DFT results

AgInHfS4 (Imma), Cd substituting for In, 1 in 4 by r2SCAN+SOC → calculated widest gap in the density of states around E_F 1.101 eV, calculated energy gap between occupied and unoccupied states 0.000 eV
CdP2 (Pna21), (100) surface, ending in Cd over P, from the bulk band edges by r2SCAN → valence band maximum below the vacuum level 4.80 eV
ZnS0.9375Se0.0625/Zn0.5Mg0.5S on Zn0.5Mg0.5S(110) by HSE06 with spin–orbit coupling → ΔE_c (second layer relative to the first layer) 0.300 eV, ΔE_v (first layer relative to the second layer) 0.582 eV, calculated band gap E_g of the first layer 2.999 eV, calculated band gap E_g of the second layer 3.880 eV
monoclinic Tl2BaNb2O7 (C2/m, no. 12) by HSE06 → calculated electronic band gap 2.60 eV
tetragonal Tl2NbO3F (I4mm, no. 107) by r2SCAN+rVV10 → O 2p orbital occupancy per atom 4.8, occupied O 2p band centre relative to the VBM -2.41 eV, F 2p orbital occupancy per atom 5.6, occupied F 2p band centre relative to the VBM -3.49 eV
hexagonal ScAlGe (P-62m, no. 189) by HSE06 (remark: doubtful: it includes the strain energy of another functional's geometry) → E_f -0.57 eV atom⁻¹
Si (100) [Fd-3m]/ZrMo2O8 (001) [C2/c] junction by r2SCAN+rVV10 → work of interfacial separation 1.37 J m⁻², shortest interatomic distance across the interface 1.67 Å, interfacial dipole shift -0.33 eV
Sr2ZnCuO4 (Amm2) by BLYP → net magnetization 0.00 μB per atom
LaYCo2O6 (Pmc21) by r2SCAN+U → electric field gradient (EFG) V_zz at cobalt nuclei -0.61 ×10²¹ V/m², EFG asymmetry (Co) 0.70, modulus of the cobalt nuclear quadrupole coupling e²Qq/h 6.22 MHz, frequency of the uppermost Co NQR line 1.26 MHz
Ho2O2Se (0001) [P-3m1]/Bi2Te3 (0001) [R-3m] junction by r2SCAN+rVV10 → work of interfacial separation 0.323 J m⁻², shortest interatomic distance across the interface 3.22 Å, interfacial dipole shift 0.0885 eV
monoclinic CaLa2YBi4 (P2/m, no. 10) by r2SCAN+rVV10 → L* 63, a* value 5, CIELAB b* -4, C*_ab 7
orthorhombic Hf4CuSi3 (Pmm2, no. 25) by r2SCAN → interband contribution to ε_2 at 3 eV 15, interband contribution to ε_2 at 5 eV 10